DFT results

At the r²SCAN level, β-silver vanadium trioxide in No. 8 (remark: signs depend on the cell's orientation) shows a piezoelectric matrix element e31 (stress-charge form) of 0.00 C/m2, a piezoelectric matrix element e32 (stress-charge form) of 0.02 C/m2, a piezoelectric matrix element e33 (stress-charge form) of -0.06 C/m2 and a piezoelectric matrix element e35 (stress-charge form) of 0.01 C/m2.
At the r²SCAN level, Mg2NbIr3 in Cmmm shows a bulk modulus of 187 GPa.
According to r2SCAN+rVV10, CePrBr5 in No. 11 has a mh at 2° to [100] of 2.5 mₑ, a hole effective mass along the b axis of 3.3 mₑ and an effective mass of holes at 2° to the ab-plane normal of 17 mₑ.
At the DFT-LDA level, SnGeSi4 in No. 44 (remark: doubtful: the gap is so narrow that the bands may be inverted) shows a me* of 0.27 mₑ.
At the r²SCAN level, calcium hafnium oxide (CaHfO3) in No. 148 shows a Hf–O nearest-neighbor distance of 2.04 Å and a Ca–O nearest-neighbor distance of 2.31 Å.
At the GGA-PBEsol level, CdTiN2 in No. 156 shows a direction-averaged hole mass mh (harmonic mean) of 0.368 mₑ.
At the PBEsol + spin-orbit coupling level, Hf3Se2 in No. 139 shows an energy below which phonons contribute half of the electrical resistivity at 77 K of 9.2 meV.
At the r²SCAN level, Ca2Re8BeB7 in Cm shows a crystallographic density Dx of 11.80 g/cm³, a cohesive energy per atom of 6.50 eV per atom and a D(EF) of 0.366 per eV per atom.
According to r²SCAN, Tl2Ru2O7 in No. 227 has a Ru–O nearest-neighbor distance of 1.96 Å and a Tl–O nearest-neighbor distance of 2.21 Å.
At the HSE level, LaMoO4(11-1) in No. 15 (terminated by half a layer of O, with Mo, O, O, La, O, O, La, O, O, Mo, 2 O and Mo beneath, from the bulk band edges) shows a surface ionization potential (IP) of 6.14 eV.
At the r2SCAN+rVV10 level, Rb2AuTaS4 in No. 70 shows a Ta–S nearest-neighbor distance of 2.30 Å, an Au–S nearest-neighbor distance of 2.50 Å and a Rb–S nearest-neighbor distance of 3.39 Å.
At the r2SCAN+rVV10 level, the 121Sb Mössbauer spectrum of Ca2ZnSb2 in Pnma shows a site-averaged isomer shift δIS (rel. to InSb) of 1.23 mm/s.
According to SevenNet-l3i5 (machine-learned potential), Ca2ZnIn2 in C2/m has an average volume per atom of 27.3 Å3/atom.
According to r2SCAN + spin-orbit coupling, free holes in ferroelectric strontium bismuth niobium oxide has a Seebeck coefficient at 300 K and a carrier concentration of 1e+18 cm⁻³ of 714 uV/K, a Seebeck coefficient at 300 K and a carrier concentration of 1e+19 cm⁻³ of 516 uV/K, a Seebeck coefficient at 300 K and a carrier concentration of 1e+20 cm⁻³ of 323 uV/K and a Seebeck coefficient at 300 K and a carrier concentration of 1e+21 cm⁻³ of 151 uV/K.
At the r²SCAN level, K2Li14Pb3O14 in Immm shows a rigidity modulus of 41.9 GPa, a Young's modulus (Y) of 107 GPa, a Poisson's ratio (μ) of 0.27, a crystallographic density Dx of 4.61 g/cm³, a bulk modulus under hydrostatic loading of 77.4 GPa and an elastic anisotropy (universal index) of 0.26.
At the r²SCAN level, Zr3MnN in No. 63 shows an average volume of zirconium atoms by Bader partitioning of 16.6 Å3, an average volume of manganese atoms by Bader partitioning of 24.1 Å3 and an average volume of nitrogen atoms by Bader partitioning of 12.4 Å3.
At the r²SCAN level, Zn2AlCr3Se8 in No. 166 shows a magnetization M of 0.00 μB per atom.
According to r²SCAN, Pb2OF2 in No. 137 has a Fröhlich α (electrons) of 2.87, an Eb (electron polaron) of 117 meV, a polaron effective mass m*p (electron) of 0.97 mₑ and a mean energy of the longitudinal polar phonons of 39 meV.
According to r2SCAN+U, CuMgGe2O6 in C2/c has an energy above the convex hull of 36 meV/atom and a crystallographic density Dx of 4.96 g/cm³.
At the Meep, on r2SCAN+rVV10 level, NbNiP in No. 62 shows a wire-grid polarisation extinction ratio for 365 nm light of 34.6 dB and a 365 nm transmittance as a wire-grid polarizer of 64 %.
At the r²SCAN level, Bi14Mo5O36(100) in No. 5 (O-terminated, with BiO beneath and, on the other side, BiO-terminated, with O beneath) shows a mean surface excess energy per unit area of 0.41 J m⁻², a filled surface-state position with respect to the VB maximum of 0.11 eV and an isotropic part of the mean tensile surface stress of -0.3 N/m.
According to r2SCAN + spin-orbit coupling, AlAsTe in No. 29 has a spin splitting of the valence band of 17 meV, a VB spin-splitting coefficient α of 0.41 eV Å and a conduction-band spin splitting of 9 meV.
At the r²SCAN level, V3Cr4Mn in No. 123 shows a N_3d(EF) of V in states/(eV·V atom) of 0.83, a N_3d(EF) of Cr in states/(eV·Cr atom) of 0.42 and a N_3d(EF) of Mn in states/(eV·Mn atom) of 0.14.
According to GGA-PBEsol, CaGa2SnO6 in No. 148 has an enthalpy of formation of -2.12 eV per atom.